DFT results

Calculations on Mg₁₅H₂₂F₈ [#12] with HSE06 hybrid DFT yield a net moment per formula unit of 0.00 μB.
Calculations on defect chalcopyrite zinc thiogallate with HSE06+D3 yield a total spin moment of 0.00 μB per formula unit.